formula, symmetry, functional, remark, result
CaSn5Te6, C2/m, r²SCAN+rVV10, -, CV at 50 K 190 J/(mol K); CV at 100 K 262 J/(mol K); CV at 200 K 289 J/(mol K); CV at 298 K 294 J/(mol K); CV at 600 K 298 J/(mol K); CV at 1000 K 299 J/(mol K)
"non-crystalline titanium-copper-iridium-cobalt (52 at.% Ti, 30 at.% Cu, 13 at.% Ir and 5 at.% Co)", -, r²SCAN, a learned potential made the glass; some cells are partly ordered, vibrational contribution to the entropy at 300 K 4.01 k_B per atom; zero-point energy 32.1 meV per atom